Computed values

crystal	symmetry	functional	d_max from In to its first coordination shell [angstrom]
Pd2Au2In3Sn	Amm2, orthorhombic	DFT (LDA)	3.022